rhombohedral Ag3Bi3InSe8 (space group R-3m) / r2SCAN+rVV10 / convex hull distance ΔE_hull: 15 meV/atom / E_coh: 3.13 eV per atom / N(EF): 0.28 per eV per atom / bare electronic specific heat coefficient γ: 9.9 mJ/(mol K²) / ρ: 7.52 g/cm^3 / energy of formation including the spin-orbit interaction: -0.319 eV per atom
orthorhombic CaRuZn (space group Imma) / r2SCAN / convex hull distance ΔE_hull: 0.0 meV/atom / E_coh: 3.47 eV per atom / N(EF): 0.53 per eV per atom / bare electronic specific heat coefficient γ: 3.72 mJ/(mol K²) / ρ: 6.36 g/cm^3
monoclinic Th6Sb3AsP2 (space group C2/m) / r2SCAN+rVV10 / convex hull distance ΔE_hull: 0.0 meV/atom / E_coh: 6.12 eV per atom / N(EF): 0.39 per eV per atom / bare electronic specific heat coefficient γ: 10.9 mJ/(mol K²) / ρ: 9.13 g/cm^3 / energy of formation including the spin-orbit interaction: -1.401 eV per atom
tetragonal V4FeNi15 (space group P4/mmm) / r2SCAN / convex hull distance ΔE_hull: 55 meV/atom / E_coh: 4.81 eV per atom / N(EF): 0.86 per eV per atom / bare electronic specific heat coefficient γ: 40.6 mJ/(mol K²) / ρ: 8.65 g/cm^3
HfTe2 (space group P63mc) / r2SCAN+rVV10 / convex hull distance ΔE_hull: 7 meV/atom / E_coh: 4.87 eV per atom / N(EF): 0.14 per eV per atom / bare electronic specific heat coefficient γ: 0.96 mJ/(mol K²) / ρ: 7.66 g/cm^3 / energy of formation including the spin-orbit interaction: -0.972 eV per atom
Ca2PdCu3P4 (space group P-4m2) / r2SCAN / convex hull distance ΔE_hull: 95 meV/atom / E_coh: 4.01 eV per atom / N(EF): 0.37 per eV per atom / bare electronic specific heat coefficient γ: 8.7 mJ/(mol K²) / ρ: 5.17 g/cm^3
monoclinic La5CoRh (space group P21/m) / r2SCAN / convex hull distance ΔE_hull: 62 meV/atom / E_coh: 4.50 eV per atom / N(EF): 0.87 per eV per atom / bare electronic specific heat coefficient γ: 14.42 mJ/(mol K²) / ρ: 6.39 g/cm^3
cubic BaRh4Bi12 (space group Im-3) / r2SCAN+rVV10 / convex hull distance ΔE_hull: 0.0 meV/atom / E_coh: 3.62 eV per atom / N(EF): 0.57 per eV per atom / bare electronic specific heat coefficient γ: 22.6 mJ/(mol K²) / ρ: 10.94 g/cm^3 / energy of formation including the spin-orbit interaction: -0.264 eV per atom